Compound	Space group	Functional	Volume [Å³/atom]
CsH$_6$I$_3$	P$\bar{1}$	r2SCAN+rVV10	26.7
Ta$_4$Co$_3$	P6/mmm	r2SCAN	14.6